Computed values

DFT-PBEsol gives WCl$_{3}$ (tungsten(III) chloride) (Pm-3m) a volume of 26.2 Å³/atom.
DFT-r2SCAN gives Pt$_{3}$Cu$_{3}$In$_{2}$ (Pmmm) a volume of 15.1 Å³/atom.